Simulation summary

Compound & Symmetry & Theory & ⟨ε_static⟩ & Average polar phonon energy [meV] & Average phonon energy ⟨ħω⟩ [meV] \\
\hline
ordered Ga₀.₅Al₀.₅N & Pmc2₁ & DFT (r2SCAN) & 8.9 & 100 & 59 \\
Ba1 P10 Si7 & P1 & DFT (r2SCAN) & 13.7 & 24 & 37 \\